Crystal  Symmetry  Functional  Result
C7H17NaO10  P21  r2SCAN+rVV10 shifted to the HSE06 gap  refractive index at 589 nm for light polarized at 21° to a 1.54; index of refraction along b at a wavelength of 589 nm 1.56; refractive index (589 nm, 33° from c) 1.57
YCsSiO4  P21/m  r2SCAN shifted to the HSE06 gap  refractive index at 589 nm for light polarized nearly perpendicular to the ab plane 1.70; index of refraction along b at a wavelength of 589 nm 1.70; refractive index at 589 nm for light polarized at 6° to a 1.73